C<sub>2</sub>H<sub>4</sub>N<sub>8</sub>O<sub>2</sub>Zn (C2/c, No. 15) was studied in r2SCAN+rVV10, where its ⟨V<sub>Bader</sub>⟩(Zn) equals 9.2 Å^3, its ⟨V<sub>Bader</sub>⟩(C) equals 7.0 Å^3, its ⟨V<sub>Bader</sub>⟩(O) equals 17.5 Å^3, its ⟨V<sub>Bader</sub>⟩(N) equals 12.5 Å^3 and its ⟨V<sub>Bader</sub>⟩(H) equals 1.8 Å^3.

Within MEAM (force field), the FeCo<sub>8</sub>(100) surface (I4/mmm, No. 139) (7.4 Å film) is found to have a γ<sub>surf</sub> of 2.18 J m-2.

Y<sub>2</sub>Ru<sub>5</sub>SiB<sub>2</sub> (P4/mbm, No. 127) was studied in r2SCAN meta-GGA, where its optical absorption per unit volume of a small spherical particle in water between 400 and 700 nm equals 13 μm²/μm³ and its optical absorption per unit volume of a small spherical particle in water between 700 and 1350 nm equals 7.5 μm²/μm³.

Within r2SCAN meta-GGA, HfTi<sub>2</sub>Rh<sub>5</sub> (Pbam, No. 55) is found to have an imaginary part of the dielectric constant due to interband transitions at 3 eV of 25 and an imaginary part of the dielectric constant due to interband transitions at 5 eV of 12.

Within r2SCAN meta-GGA, Nb<sub>6</sub>PbSi (F4<sub>1</sub>32, No. 210) is found to have a formation enthalpy of -0.21 eV per atom.

Y<sub>5</sub>Bi<sub>4</sub>Sb (Immm, No. 71) was studied in r2SCAN+rVV10 (remark: metallic, and in good metals electrons carry most of the heat), where its K/G equals 1.62, its longitudinal speed of sound equals 3.85 km s⁻¹, its transverse sound velocity equals 2.24 km s⁻¹, its mean acoustic wave velocity equals 2.48 km s⁻¹, its Debye temperature equals 236 K and its minimum lattice contribution to the thermal conductivity equals 0.47 W/mK.

TiMnRuSn (F-43m, No. 216) was studied in r2SCAN meta-GGA (remark: doubtful: the cell isn't fully relaxed), where its average DOS within approximately ±0.4 eV of the Fermi level equals 0.913 states/eV per atom, its spin polarization near the Fermi level equals -26.81 % and its largest on-site spin moment equals 3.317 Bohr magnetons.

Within PET-MAD-S 1.6 (machine-learned potential), the Zr<sub>8</sub>Au(001) surface (I4/mmm, No. 139) (8.4 Å film) is found to have a γ<sub>surf</sub> of 1.68 J m-2.

NbAg<sub>2</sub> (Immm, No. 71) (on the lattice of NbPd2) was studied in DFT-LDA, where its average DOS within approximately ±0.2 eV of the Fermi level equals 0.574 states/eV per atom and its average Fermi velocity equals 4.046 10⁵ m/s.

Within r2SCAN meta-GGA, Al<sub>2</sub>CrS<sub>4</sub> (P-1, No. 2) is found to have a K/G of 1.70, a longitudinal speed of sound of 6.34 km s⁻¹, a transverse sound velocity of 3.64 km s⁻¹, a mean acoustic wave velocity of 4.04 km s⁻¹, a Debye temperature of 461 K and a minimum lattice contribution to the thermal conductivity of 1.1 W/mK.

Within r2SCAN+rVV10 shifted to the HSE06 gap, C<sub>21</sub>H<sub>14</sub>ClFO<sub>2</sub> (P-1, No. 2) is found to have a n(0) of 1.87, a high-frequency dielectric constant of 3.51, an optical constant n at 589 nm of 1.99, a birefringence in the long-wavelength limit of 0.532, a refractive-index anisotropy at 589 nm of 0.710 and an Abbe number V<sub>d</sub> of 8.1.

Ca2FeO4 (I4/mmm) was studied in r2SCAN+U, where its imaginary part of the dielectric constant due to interband transitions at 0.5 eV equals 4.1, its imaginary part of the dielectric constant due to interband transitions at 0.75 eV equals 2.6, its imaginary part of the dielectric constant due to interband transitions at 1 eV equals 2.2, its imaginary part of the dielectric constant due to interband transitions at 1.25 eV equals 1.5, its imaginary part of the dielectric constant due to interband transitions at 1.5 eV equals 0.92 and its imaginary part of the dielectric constant due to interband transitions at 2 eV equals 0.92.

Within r2SCAN+rVV10, C<sub>10</sub>H<sub>8</sub>N<sub>2</sub>S (P-1, No. 2) is found to have an average Bader charge of C of 0.17 e, an average Bader charge of H of 0.09 e, an average Bader charge of N of -1.29 e and an average Bader charge of S of 0.15 e.

Cs<sub>2</sub>ReCl<sub>5</sub>F (I4mm, No. 107) was studied in r2SCAN+rVV10 shifted to the HSE06 gap, where its n(0) equals 1.78, its high-frequency dielectric constant equals 3.15, its optical constant n at 589 nm equals 1.81, its birefringence in the long-wavelength limit equals 0.066, its refractive-index anisotropy at 589 nm equals 0.080 and its Abbe number V<sub>d</sub> equals 27.

Ni<sub>2</sub>Pd<sub>6</sub>Cu<sub>3</sub> (P-1, No. 2) was studied in r2SCAN meta-GGA, where its average volume per atom equals 13.4 Å³/atom.

LaScTe<sub>2</sub> (R-3m, No. 166) was studied in r2SCAN meta-GGA, where its formation enthalpy equals -1.54 eV per atom.